When Tl₃Sm₃NpS₈ (space group R3̄m) is calculated with r2SCAN+rVV10 shifted to the HSE06 gap, the ordinary-ray index of refraction at a wavelength of 589 nm is 2.65 and the n (E ∥ c, λ = 589 nm) is 2.60. We ran r²SCAN on VSb2 (space group I4/mcm) (-3% biaxial strain in the (110) plane) and found that its lowest optical phonon frequency at Γ (imaginary shown as negative) is 117.3 cm-1. We ran r²SCAN on Sc4NiRu2Sn (space group R-3m) and found that its mean atomic volume is 17.6 A^3/atom. We ran r2SCAN with HSE06 band edges on a titanium self-interstitial in TiSnO₄ (space group Cm) (remark: further charges may be stable) and found that its (3+/4+) level relative to the valence band maximum is 2.73 eV. We ran r²SCAN on Sc₂NbC₂ (space group C2/c) and found that its mean Bader charge on scandium atoms is 1.59 e, its mean Bader charge on niobium atoms is 0.94 e and its mean Bader charge on carbon atoms is -2.06 e. When rutile-type IrO₂ (uniaxial [100] strain of +1%) is calculated with OFR2, the DOS near EF (about ±0.2 eV) is 0.500 states/eV per atom, the energy relative to the unstrained structure is 0.283 meV/atom and the axial stress under uniaxial loading (tensile positive) is 0.876 GPa. We ran r²SCAN on Zr₂Rh₃Ge (space group P6₃/mmc) and found that its colour parameter L* is 82, its colour parameter a* is 0.00, its CIE b* is 4 and its C* is 4. We ran r2SCAN+rVV10 on CaSc₂Te₄ (space group P2/m) (temp. 300 K) and found that its third- to second-order force ratio F3/F2 in percent at classical thermal displacements is 19, its four-phonon share of heat-carrying phonon scattering in per cent is 7 and its percentage of lattice thermal conductivity from wave-like tunnelling is 3. When Ag₂ZnSnTe₂S₂ (space group Fmm2) is calculated with HSE06 + spin-orbit coupling, the intrinsic Seebeck coefficient along the a axis at 300 K is 55 μV K⁻¹, the intrinsic Seebeck coefficient along the a axis at 600 K is 125 μV K⁻¹, the intrinsic Seebeck coefficient along the a axis at 900 K is 146 μV K⁻¹, the b-axis Seebeck coefficient αb (undoped, T = 300 K) is -405 μV K⁻¹, the b-axis Seebeck coefficient αb (undoped, T = 600 K) is -247 μV K⁻¹ and the b-axis Seebeck coefficient αb (undoped, T = 900 K) is -227 μV K⁻¹. When Sr₂Ca₂Bi₂O (space group I4/mmm) is calculated with r2SCAN shifted to the HSE06 gap + spin-orbit coupling, the ordinary-ray index of refraction at a wavelength of 589 nm is 3.27 and the n (E ∥ c, λ = 589 nm) is 3.53. When La₄Mg₃Co₂ (space group P2/m) is calculated with r²SCAN, the Vzz at the Co nucleus is 3.91 ×10²¹ V/m², the Co quadrupolar asymmetry parameter ηQ is 0.11, the unsigned quadrupole coupling constant (QCC) of Co is 39.7 MHz and the highest nuclear quadrupole resonance frequency of cobalt is 8.49 MHz. We ran r²SCAN on NaGaMo₂O₈ (space group C2/c) and found that its splitting of the top two valence bands is 0.00 eV.